Simulation summary

YInO3 in P63cm, In on Y's site, site 4b at 1/3 2/3 0.04 by DD-RSH-CAM → (2+/0) level relative to the valence band maximum 1.41 eV, (2+/0) level's depth below the conduction band minimum 3.36 eV
CdIn2GeAs4 in I-42m, As vacancy by HSE06 hybrid DFT → (+/0) level relative to the valence band maximum 0.47 eV, (+/0) level's depth below the conduction band minimum 0.00 eV